In2Ni3 in R-3m | r2SCAN meta-GGA | cell volume (hexagonal axes) 452.7 Å³ | number of atoms in the cell 30
rock-salt CaS | r2SCAN meta-GGA | unit cell volume (8 atoms) 185.6 Å³
Hf4Nb4ZnIn in Cmmm | DFT (PBEsol) | unit cell volume (20 atoms) 381.0 Å³ | volume per atom 19.05 Å³
CaZrZnGa in F-43m | MACE-MPA-0 (machine-learned potential) | conventional cell volume 328.2 Å³ | number of atoms in the cell 16 | volume per atom 20.51 Å³
Mn5VTa4 in P4/mmm | HSE06 hybrid DFT | unit cell volume (Z = 1) 136.3 Å³
AgLiF2 in R-3m | r2SCAN meta-GGA | cell volume V (hexagonal axes, Z = 3) 142.2 Å³
GaIn3Se3S in P1 | r²SCAN+D3(BJ) | volume of the unit cell 219.6 Å³ | number of atoms in the cell 8 | volume per atom 27.45 Å³
TiTaSi4 in P21/m | PET-MAD-S 1.6 (machine-learned potential) | volume of the unit cell 171.8 Å³ | number of formula units Z 2
Al2CoRu in I4/mmm | DFT (PBEsol) | unit cell volume 197.8 Å³ | number of formula units Z 4
SbTaAs2Cl2 in P-6m2 | PBE+D3(BJ) | unit cell volume 124.8 Å³ | number of formula units Z 1
Mo5As4 in I4/m | r2SCAN meta-GGA | cell volume V (18 atoms) 305.1 Å³ | volume per atom 16.95 Å³
Pt2Mo-type Ni2V | PET-OMat-S (machine-learned potential) | unit cell volume 68.49 Å³ | number of atoms in the cell 6
Cu3K2CsAs2 in R-3m | r²SCAN+rVV10 | unit cell volume (hexagonal axes, 24 atoms) 606.2 Å³
SrAu2SiSe4 in I222 | PET-OMat-S (machine-learned potential) | unit cell volume 441.5 Å³ | number of atoms in the cell 16 | volume per atom 27.60 Å³
SnSeS4 in P2/m | BEEF-vdW | unit cell volume (6 atoms) 147.9 Å³
Ta3NbO10 in Pm | DFT (PBEsol) | unit-cell volume 193.1 Å³ | number of formula units Z 1
RuSiS in P21/c | r2SCAN meta-GGA | cell volume V (Z = 4) 181.6 Å³
Zr2S3 in P21/m | r2SCAN meta-GGA | unit-cell volume 412.0 Å³ | number of atoms in the cell 20
orthorhombic TiCaO3 | PET-OMat-S (machine-learned potential) | cell volume (20 atoms) 229.0 Å³
Nb3P6TeO24 in R3 | r2SCAN meta-GGA | unit-cell volume (hexagonal axes) 1480 Å³ | number of atoms in the cell 102
Co2Ir in C2/m | r2SCAN meta-GGA | cell volume (Z = 4) 145.9 Å³ | volume per atom 12.16 Å³
Rb3SiF7 in P4/mbm | r2SCAN meta-GGA | unit-cell volume 361.2 Å³ | number of atoms in the cell 22
SnHfO4 in P2/c | SevenNet-l3i5 (machine-learned potential) | volume of the conventional unit cell 149.4 Å³ | number of atoms in the cell 12
Pb5Sn2Si in P3m1 | r2SCAN meta-GGA | cell volume (8 atoms) 297.0 Å³ | volume per atom 37.13 Å³